[r²SCAN] Rh12GaB6 (Im-3): magnetic moment = 2.26 μB/formula unit
[r2SCAN+rVV10] AlCl2F (Immm): magnetic moment = 0.00 μB/formula unit
[r2SCAN+rVV10] CsSc5Hf2Te12 (P-3): magnetic moment = 0.00 μB/formula unit
[EV93] Co2Pt3Cu (P4/mmm): magnetic moment = 4.87 μB/formula unit
[PBEsol] Fe2AlGa3O8 (R-3m) (remark: not the ground state): magnetic moment = 8.01 μB/formula unit
[RPBE] tetragonal trinickel phosphide: magnetic moment = 0.00 μB/formula unit
[rMS-RPBEl] Sr2ScRuO6 (Fm-3m) (remark: not the ground state): magnetic moment = 3.0 μB/formula unit
[r²SCAN] Cr4Al3 (I4/mmm): magnetic moment = 0.00 μB/formula unit
[r²SCAN] LuIrBe (P63/mmc): magnetic moment = 0.00 μB/formula unit
[PBE] KCrCl3 (Pnma): magnetic moment = 4.0 μB/formula unit
[r2SCAN+rVV10] Cu2CdSiTe2Se2 (C2): magnetic moment = 0.00 μB/formula unit
[PBEsol] Sn7WO16 (Immm) (remark: the magnetic order is undecided): magnetic moment = 0.61 μB/formula unit